formula	symmetry	functional	average Drude plasma frequency [eV]
D022 TaAl3	I4/mmm	r2SCAN, from the Fermi surface	1.90